Calculated properties

We ran r2SCAN+U on KMo3O6(PO4)2 (space group P21/m, monoclinic) and found that its calculated energy band gap is 1.93 eV.
When Mn2CrO6 (space group P-31m) is calculated with HSE06, the calculated energy band gap is 0.77 eV.